Simulation summary

ordered CaS0.8Se0.2 (010) in C2/m (6.0 Å thick film) was studied in GGA-PBEsol, where its surface electron affinity equals 2.65 eV. BaHfN2 (100) in P4/nmm (BaHfN2-terminated, with BaHfN2 beneath, from the bulk band edges) was studied in HSE, where its surface electron affinity equals 0.98 eV.